[r2SCAN+rVV10 with HSE06 band edges] V(110) on SnO2(100) (rutile structure) (remark: the interface didn't stay intact): n-type Schottky barrier height = -0.84 eV
[r2SCAN+rVV10 with HSE06 band edges] Bi(0001)/rhombohedral oxyfluoride-type YOF(0001) interface: n-type Schottky barrier height = 2.88 eV
[r2SCAN with HSE06 band edges] Nb5Si3 on Ge(100): n-type Schottky barrier height = 0.55 eV, p-type Schottky barrier height = 0.10 eV
[r2SCAN+rVV10 with HSE06 band edges] CuPd(110)/Li-terminated γ-LiAlO2-type LiAlO2(101) interface: n-type Schottky barrier height = 3.07 eV
[r2SCAN with HSE06 band edges] PtGe2 on InAlAs2(110) (remark: this method failed a lab check: a barrier's change between two contacts on one III–V crystal; this method failed a lab check: a barrier's change between two nitrides or other such compounds on Si or Ge): n-type Schottky barrier height = 0.82 eV, p-type Schottky barrier height = 0.54 eV
[r2SCAN+rVV10 with HSE06 band edges] ThRh3(100) contact to Ge(100) (remark: this method failed a lab check: a barrier's change between two metals on one substrate): n-type Schottky barrier height = 0.53 eV, p-type Schottky barrier height = 0.14 eV
[r2SCAN with hybrid band edges] Dy0.8Mg0.2O1.4 on top of GaN (remark: a learned potential made the glass; this method failed a lab check: barrier for electrons; 4f levels left out): CBO (barrier for electrons) = 1.329 eV
[r2SCAN with HSE06 band edges] Hf2Ga3 on H-terminated diamond(100) (remark: this method failed its lab check): n-type Schottky barrier height = 4.68 eV, p-type Schottky barrier height = 0.62 eV
[r2SCAN+rVV10 with HSE06 band edges] In(101) on InTaO4(010) (wolframite structure): n-type Schottky barrier height = 1.74 eV
[r2SCAN+rVV10 with HSE06 band edges] ML GeS contacted by 1T-TaSe2 (remark: this method failed a lab check: a barrier's change between two contacts, against spectra): n-type Schottky barrier height = 1.747 eV, p-type Schottky barrier height = 0.652 eV
[r2SCAN with HSE06 band edges] ScNi on InGaP2(001) (remark: this method failed its lab check): n-type Schottky barrier height = 0.47 eV, p-type Schottky barrier height = 1.27 eV
[r2SCAN with HSE06 band edges] ZrSi2 on Si(001), with segregated Ir (remark: this method failed its lab check): n-type Schottky barrier height = 0.30 eV, p-type Schottky barrier height = 0.81 eV
[r2SCAN with HSE06 band edges] TiNi on InGaAs2(110) (remark: this method failed its lab check): n-type Schottky barrier height = -0.27 eV, p-type Schottky barrier height = 0.79 eV
[r2SCAN with HSE06 band edges] HfRh3 on GaN(000-1) (remark: this method failed its lab check): n-type Schottky barrier height = 2.36 eV, p-type Schottky barrier height = 0.79 eV
[r2SCAN with HSE06 band edges] Nb3Os on CdS(000-1) (remark: this method failed its lab check): n-type Schottky barrier height = 0.18 eV, p-type Schottky barrier height = 1.99 eV
[r2SCAN with HSE06 band edges] Pt on BeTe(110) (remark: this method failed a lab check: a barrier's change between two contacts on one III–V crystal; this method failed a lab check: a barrier's change between two nitrides or other such compounds on Si or Ge): n-type Schottky barrier height = 2.09 eV, p-type Schottky barrier height = 0.321 eV